Calculated properties

BaYAgTe2Se (Cmcm) by r2SCAN+rVV10 -> volume 30.0 Å³/atom
InPd2Mg2 (Immm, No. 71) by r²SCAN -> volume 18.5 Å³/atom